First-principles data

crystal; space group; functional; result
tin carbide; No. 136; DFT (PBEsol); "unit cell volume 133.2 Å³; number of atoms in the cell 8; volume per atom 16.65 Å³"
LiIr2NaO6; R3; mBEEF; "unit cell volume (hexagonal axes) 306.9 Å³; number of formula units Z 3; volume per atom 10.23 Å³"
Zn₁₂Ge₅SiO₂₄; No. 1; r2SCANh; "unit cell volume 548.1 Å³; number of atoms in the cell 42"
In2GaAl2As5; R3m; DFT (PBEsol); "unit cell volume (hexagonal axes) 746.0 Å³; number of atoms in the cell 30"
sodium bismuth titanate; No. 146; MACE-MPA-0 (machine-learned potential); "unit cell volume (hexagonal axes, Z = 3) 363.5 Å³; volume per atom 12.12 Å³"
intermetallic ScMnGa₅; No. 123; DFT (r2SCAN); "unit cell volume 117.5 Å³; number of formula units Z 1; volume per atom 16.79 Å³"
ScIr₃B (scandium iridium boride); No. 221; DFT (r2SCAN); "unit cell volume 69.80 Å³; number of atoms in the cell 5"
intermetallic Zn₂Ga₂Al₃; No. 12; r2SCAN+SOC; unit cell volume (Z = 2) 222.8 Å³
pyrite-type palladium disulfide; No. 205; DFT (LDA); unit cell volume (Z = 4) 196.0 Å³
BaSrPCl; R3m; DFT (PBEsol); "unit cell volume (hexagonal axes) 377.3 Å³; number of atoms in the cell 12"
Ge₄MgSSe₄; No. 160; DFT (PBEsol); "unit cell volume (hexagonal axes) 629.9 Å³; number of atoms in the cell 30"
intermetallic TaNbMn₂; No. 123; DFT (r2SCAN); "unit cell volume (4 atoms) 56.64 Å³; volume per atom 14.16 Å³"
NaRhS2; R3m; DFT (r2SCAN); "unit cell volume (hexagonal axes) 215.4 Å³; number of formula units Z 3"
Sr₂CdTeO₆; No. 12; SevenNet-0+D3(BJ) (machine-learned potential); "unit cell volume 279.3 Å³; number of atoms in the cell 20"
intermetallic Hf₃Au₅; No. 123; DFT (r2SCAN); "unit cell volume 149.1 Å³; number of formula units Z 1"
Co₂Ni₃Si₁₀ (cobalt nickel silicide); No. 12; DFT (PBE); "unit cell volume (Z = 2) 391.1 Å³; volume per atom 13.04 Å³"
ZrCu2Be2Al; Cmmm; DFT (r2SCAN); "unit cell volume 153.6 Å³; number of atoms in the cell 12"
copper disulfide; No. 58; DFT (PBE); "unit cell volume (Z = 2) 101.0 Å³; volume per atom 16.83 Å³"
CaCd₂Sb₂ (calcium cadmium antimonide); No. 164; DFT (r2SCAN); unit cell volume (Z = 1) 145.0 Å³
LuInI₄ (lutetium indium iodide); No. 13; DFT (r2SCAN); unit cell volume (12 atoms) 543.5 Å³
CsCoV2O7; P2/c; PBE+U; "unit cell volume 298.5 Å³; number of formula units Z 2; volume per atom 13.57 Å³"
Al₂Te₂S₃; No. 12; r2SCAN+rVV10; "unit cell volume 362.2 Å³; number of formula units Z 2"
Mg3Ta2N4; C2/m; DFT (r2SCAN); unit cell volume (Z = 12) 1245 Å³
Ba₂ZrTiO₆ (barium zirconium titanium oxide); No. 99; vdW-DF-C09; "unit cell volume 137.8 Å³; number of atoms in the cell 10"